Simulation summary

(10-10) TaNiGa surface (space group P-62m, #189), 5.4 Å thick film by PBEsol+DMFT → γ 9.042 mJ/(mol K²)
Gd2Ni7 (space group R-3m, #166) by DFT (r2SCAN) → E above hull 0.0 meV per atom, crystal binding energy relative to isolated atoms 4.82 eV/atom, total density of states (TDOS) at EF 0.78 per eV per atom, bare electronic specific heat coefficient γ 16.47 mJ/(mol K²), crystallographic density Dx 9.62 g/cm3